First-principles data

| formula | space group | method | remark | net magnetic moment [μB per atom] |
|---|---|---|---|---|
| GeMo₃Si₅ | P-4m2 | r²SCAN | - | 0.00 |
| Cr₂NiO₆Zr | Pc | r²SCAN+U | - | 0.40 |
| CsCuICl6 | P1 | r²SCAN+rVV10 | - | 0.11 |
| CaO₄Rh₂ | Fd-3m | r²SCAN | - | 0.00 |
| BCr₆ | Pmmm | r²SCAN | - | 0.08 |
| CsK2RuCl8 | P2/m | r²SCAN+rVV10 | - | 0.01 |
| AgBe₃Cu₅Mn | P4mm | r²SCAN | the magnetic order is undecided | 0.00 |
| AlCsTe₄Zn₂ | P2/c | HSEsol | - | 0.00 |
| Li2Mn3Ga2Te8 | P-4 | r²SCAN | - | 0.87 |
| lead cobalt tungstate | C2/m | r²SCAN+U | - | 0.00 |
| Ni₃Ta | P2₁/m | vdW-DF2 | - | 0.00 |
| CsO₇P₂V | P2₁/c | r²SCAN+U | - | 0.18 |
| CuPd₄Ti₅ | Pmmm | r²SCAN | - | 0.00 |
| AuBaO₃Sr | C2/m | r²SCAN | - | 0.00 |
| Sc4Pt3Sn | P4/mmm | r²SCAN | - | 0.00 |
| Cs₂F₄I₂Ru | C2/m | r²SCAN+rVV10 | - | 0.22 |